Simulation summary

Sn₂WO₄ (P4₂/mcm, #132) by r2SCAN+rVV10 => cell volume per atom 17 Å3/atom
Co₄Al₃Ni (Immm, #71) by PBEsol+DMFT => maximum long-time d-shell magnetic moment in the paramagnetic phase 1.024 μ_B, maximum instantaneous local moment of a d shell 1.645 μ_B, quasiparticle mass renormalisation 2.807
Sc₅Si₂Te₂ (Cmce, #64) by DFT-r2SCAN => C11 136 GPa, C12 43.7 GPa, C13 44.4 GPa, C22 160 GPa, C23 26.2 GPa, C33 158 GPa
NbV₂In (P4/mmm, #123) by DFT-r2SCAN (remark: metallic, and in good metals electrons carry most of the heat) => ratio of bulk to shear moduli (K/G) 1.59, longitudinal sound velocity 5.29 km s⁻¹, v_t 3.09 km s⁻¹, mean sound speed 3.43 km s⁻¹, Debye temperature θ_D 396 K, amorphous limit of the lattice thermal conductivity 0.96 W/(m·K)
Mg₄InGaP₂N₈ (Pm, #6) by MACE-MPA-0 (machine-learned potential) => lowest zone-centre optic mode frequency (negative when imaginary) 116.4 1/cm
CsAg3S2 (C2/m), electrons by r2SCAN+SOC (remark: The undoped crystal's own electrons and holes change the coefficient by 10 μV/K or more up to 10¹⁸ per cm³ at 900 K, and the second set's often at heavier doping and lower temperature too. Those values hang on the gap, and on giving electrons and holes the same relaxation time. r2SCAN usually makes a gap too narrow. HSE06 gives these bands a gap of 1.31 eV) => (S²σ/τ)_max at T = 300 K 2.0 ×10¹⁰ W/(m K² s), (S²σ/τ)_max at T = 600 K 5.4 ×10¹⁰ W/(m K² s), (S²σ/τ)_max at T = 900 K 9.4 ×10¹⁰ W/(m K² s)
Na₃Ga₃VO₈ (C2/m, #12) by r2SCAN+U => nearest-neighbour V–O distance 1.89 Å, nearest-neighbour Ga–O distance 1.99 Å, nearest-neighbour Na–O distance 2.35 Å
Sc5Ni2Al3 (Cmcm) by phonons alone in r2SCAN, at 300 K => mean free path of conduction electrons at 300 K with the r2SCAN meta-GGA 3.3 nm
Hf₃MnFe₈ (R3m, #160) by DFT-r2SCAN => plasma frequency 2.75 eV, Fermi velocity v_F (rms) 3.20 ×10⁵ m/s, ρλ 23.5 ×10⁻¹⁶ Ω m², min. plasma freq. 2.43 eV, maximum plasma energy ħω_p 2.89 eV, ρλ along the most favorable axis 21.8 ×10⁻¹⁶ Ω m²
RbNd(CO₃)₂ (C2/c, #15) by DFT-HSE06 (remark: 4f levels left out) => calculated E_gap 6.0 eV
Pa₃Be₂Si₄ (C2/m, #12) by DFT-r2SCAN => density of states at the Fermi energy 0.80 per eV per atom
zinc-blende InSb, Sb-on-In antisite by r2SCAN+rVV10 with HSE06 band edges (remark: further charges may be stable) => (2+/+) level relative to the valence band maximum 0.15 eV, (2+/+) level's depth below the conduction band minimum 0.21 eV